Computed values

At the r2SCAN with HSE06 band edges level, N on O's site in NbO(AsO4) [P4/n] (site 8g at 0.05 0.7 0.77, in the growth that favours it most) (remark: further charges may be stable) shows an E<sub>form</sub> at the VBM (q = +3) of -1.85 eV, an E<sub>form</sub> at the VBM (q = +2) of 0.24 eV, an E<sub>form</sub> at the VBM (q = +1) of 3.16 eV, an E<sub>form</sub> at the VBM (q = 0) of 4.31 eV and an E<sub>form</sub> at the VBM (q = -1) of 6.55 eV. At the r2SCAN with HSE06 band edges level, an interstitial H atom (H<sub>i</sub>) in Ge<sub>2</sub>ON<sub>2</sub> [Cmc2<sub>1</sub>] (in the growth that favours it most) shows an E<sub>form</sub> at the VBM (q = +1) of -1.80 eV and an E<sub>form</sub> at the VBM (q = -1) of 5.64 eV.